DFT results

[r2SCAN+rVV10] TiVTe4 (C2/m): field gradient Vzz (Ti) = -2.99 ×10²¹ V/m², field gradient's asymmetry (Ti) = 0.38, quadrupole coupling size (Ti) = 17.8 MHz, highest NQR line (Ti) = 3.76 MHz, field gradient Vzz (V) = 3.31 ×10²¹ V/m², field gradient's asymmetry (V) = 0.76
[HSE06 + spin-orbit coupling] C3H11AlOSi (C2/c), holes (remark: The holes are so heavy that they may hop rather than move in bands, which the calculation assumes): Seebeck coefficient at 300 K (doping 1e+18 per cm³) = 721 μV/K, Seebeck coefficient at 300 K (doping 1e+19 per cm³) = 523 μV/K, Seebeck coefficient at 300 K (doping 1e+20 per cm³) = 323 μV/K, Seebeck coefficient at 300 K (doping 1e+21 per cm³) = 114 μV/K
[DFT (r2SCAN)] Pu2(CN2)3 (C2/m): highest phonon frequency = 2202 cm-1, highest longitudinal phonon frequency at gamma = 2202 cm-1, mean phonon frequency = 552 cm-1, Debye temperature of the mean phonon frequency = 1060 K, widest phonon gap = 645 cm-1, zero point energy = 102.7 meV/atom
[hybrid DFT (HSE06)] MgZnO2 (I41/amd), lattice parameters set to MgNiO2 values: lowest optical phonon at the zone centre (negative if imaginary) = 171.4 cm⁻¹
[DFT (r2SCAN)] Nb8Ni3Ru (C2/m): lowest optical phonon at the zone centre (negative if imaginary) = 90.15 cm⁻¹
[DFT (r2SCAN)] La3Co3In (Cmcm): electrons per atom (filled shells, In 5s) = 1.2, band centre from the Fermi level (filled shells, In 5s) = -5.78 eV, electrons per atom (filled shells, In 5p) = 2.3, band centre from the Fermi level (filled shells, In 5p) = -1.90 eV
[DFT (PBEsol)] InAl4P3Bi2 (R3m): bulk modulus = 58 GPa
[DFT (r2SCAN)] Re7B3 (P63mc): density = 18.63 g/cm³, energy above competing phases = 12 meV/atom, cohesive energy = 7.38 eV/atom, states at Fermi level = 0.47 per eV per atom [experiment: density 18.63 g/cm³ (hexagonal, theoretical density)]